First-principles data

Calculations on ScBN₂ in P3m1, No. 156 with LDA yield a volume of the unit cell of 38.90 Å³ and a number of atoms in the cell of 4.
Calculations on NaRh5P3 in Pnma with r²SCAN yield a volume of the unit cell (36 atoms) of 514.1 Å³.
With PET-MAD-S 1.6 (machine-learned potential), we obtain for GeSe₂ in I-42d, No. 122 a volume of the unit cell (Z = 4) of 336.3 Å³ and a volume per atom of 28.02 Å³.
With r²SCAN, we obtain for LaCuGe₂Si in I4mm, No. 107 a volume of the unit cell of 190.0 Å³ and a number of formula units Z of 2.
With MACE-MPA-0 (machine-learned potential), we obtain for La₂Si₂O₇ in C2/m, No. 12 a volume of the unit cell of 329.2 Å³ and a number of formula units Z of 2.
Calculations on TiSi2O6 in C2 with PBE yield a volume of the unit cell of 277.0 Å³ and a number of formula units Z of 2.
Calculations on MgTi2Co4Be in P4/mmm with PBE yield a volume of the unit cell of 95.76 Å³, a number of formula units Z of 1 and a volume per atom of 11.97 Å³.
Calculations on Eu₅B₄P₆ in P4/mbm, No. 127 with PBE+U yield a volume of the unit cell of 597.0 Å³ and a number of formula units Z of 2.
With r²SCAN, we obtain for chalcopyrite AgGaSe2 in I-42d a volume of the unit cell of 399.1 Å³ and a number of atoms in the cell of 16.
With r²SCAN, we obtain for Hg2Be4S3Se3 in P3m1 a volume of the unit cell of 231.7 Å³, a number of formula units Z of 1 and a volume per atom of 19.31 Å³.
With LDA, we obtain for cubic KPbCl₃ a volume of the unit cell of 165.4 Å³, a number of atoms in the cell of 5 and a volume per atom of 33.08 Å³.
Calculations on K₂ICl in P4/mmm, No. 123 with PBE+SOC yield a volume of the unit cell (4 atoms) of 159.8 Å³.